First-principles data

At the r2SCAN+rVV10 level, HfTe2O6 (space group P2_1/c) shows a cell volume of 486.4 Å³ and a number of formula units Z of 4. At the SevenNet-l3i5 (machine-learned potential) level, Cd4SiGe3P4As4 (space group P1) shows a cell volume of 390.2 Å³, a number of formula units Z of 1 and a volume per atom of 24.39 Å³. At the r2SCAN+D4 level, MgZn4Se5 (space group R3m) shows a cell volume (hexagonal axes, 30 atoms) of 694.6 Å³ and a volume per atom of 23.15 Å³. According to vdW-DF3-opt1, Zr3S2Se2Te2 (space group P3m1) has a cell volume (Z = 1) of 228.6 Å³ and a volume per atom of 25.41 Å³. According to HSE, LuTlS2 (space group P6_3/mmc) has a cell volume of 202.6 Å³ and a number of formula units Z of 2. At the vdW-DF2 level, 1T-PtSe2 (space group P-3m1) shows a cell volume (3 atoms) of 75.20 Å³. At the MACE-MPA-0 (machine-learned potential) level, TaHfC2 (space group P4/mmm) shows a cell volume of 47.16 Å³ and a number of atoms in the cell of 4. According to r2SCAN+rVV10, Nb2CSe2 (space group R-3m) has a cell volume (hexagonal axes) of 262.5 Å³ and a number of formula units Z of 3. At the r²SCAN level, chalcopyrite ZnSiN2 shows a cell volume of 163.6 Å³ and a number of atoms in the cell of 16. According to r2SCAN+rVV10, CuGe2O6H (space group Pmn2_1) has a cell volume of 172.2 Å³ and a number of atoms in the cell of 20. According to r²SCAN, Zn5BeSe6 (space group P3m1) has a cell volume of 262.2 Å³ and a number of atoms in the cell of 12. According to r²SCAN, Pd2Ta (space group Immm) has a cell volume of 93.24 Å³ and a number of atoms in the cell of 6. According to vdW-DF2, Sn3SiO8 (space group I-42m) has a cell volume of 278.2 Å³, a number of atoms in the cell of 24 and a volume per atom of 11.59 Å³. At the r2SCAN+rVV10 level, HfThSr2P4 (space group P2/m) shows a cell volume (8 atoms) of 200.2 Å³. According to r²SCAN, AlCuZr2 (space group I4/mmm) has a cell volume (Z = 2) of 146.1 Å³ and a volume per atom of 18.26 Å³. According to LDA, GeSi2 (space group P-3m1) has a cell volume of 121.6 Å³ and a number of formula units Z of 2. At the r²SCAN level, AgCoSc2 (space group P4/mmm) shows a cell volume of 71.12 Å³, a number of atoms in the cell of 4 and a volume per atom of 17.78 Å³. At the r2SCAN+rVV10 level, GaInHgTe4 (space group P2_12_12_1) shows a cell volume of 930.2 Å³ and a number of atoms in the cell of 28. According to r2SCAN+rVV10, Ca5Ge2As2 (space group Cmce) has a cell volume of 926.6 Å³ and a number of atoms in the cell of 36. According to r²SCAN, Co4TaHf (space group F-43m) has a cell volume of 316.6 Å³ and a number of atoms in the cell of 24. At the GGA-PBEsol level, In2AlScO6 (space group R3) shows a cell volume (hexagonal axes, 30 atoms) of 339.4 Å³. At the r²SCAN level, IrAsTe (space group Pca2_1) shows a cell volume (12 atoms) of 239.2 Å³. At the GGA-PBEsol level, CsKH2F4 (space group I422) shows a cell volume of 257.1 Å³ and a number of atoms in the cell of 16. According to r²SCAN, Ir2LaSrGe4 (space group Amm2) has a cell volume (16 atoms) of 337.0 Å³ and a volume per atom of 21.06 Å³. According to rVV10, Ni3PtSi4 (space group Pm) has a cell volume (Z = 1) of 106.8 Å³ and a volume per atom of 13.34 Å³. At the PET-OMat-S (machine-learned potential) level, Hg4As (space group R-3m) (remark: doubtful: it relaxed to a cell whose proportions differ from the given one's by over 8%) shows a cell volume (hexagonal axes) of 387.3 Å³ and a number of formula units Z of 3. According to LDA, PtCu2 (space group I4/mmm) has a cell volume of 73.17 Å³ and a number of formula units Z of 2. According to optB88-vdW, ZrHfB2 (space group P4/mmm) has a cell volume of 57.96 Å³, a number of formula units Z of 1 and a volume per atom of 14.49 Å³. At the PET-OMAD-S (machine-learned potential) level, chalcopyrite Ga2AsP (space group I-42d) shows a cell volume of 341.6 Å³ and a number of formula units Z of 4. At the MACE-MPA-0 (machine-learned potential) level, NbO (space group P-6m2) shows a cell volume (Z = 1) of 22.41 Å³. According to r2SCAN+U+rVV10, VTl2I4Br2 (space group C2/m) has a cell volume (18 atoms) of 608.2 Å³. According to r2SCANh, Al2CuAgS4 (space group I-4) has a cell volume (16 atoms) of 316.2 Å³.